Computed values

Compound  Symmetry  Functional  Result  expt.
cubic RhSbS  P213, #198  r²SCAN+rVV10  ρ_calc 7.71 g/cm³; cohesive energy per atom 4.59 eV per atom  density 7.79 g/cm³ (pyrite type, 298 K, ordered, X-ray density)
rhombohedral Hf8CN4  R-3m, #166  DFT (r2SCAN)  ρ_calc 13.26 g/cm³; decomposition energy ΔE_d (compound minus competing phases) 59 meV atom⁻¹; cohesive energy per atom 7.34 eV per atom; density of states at the Fermi energy 0.45 per eV per atom  -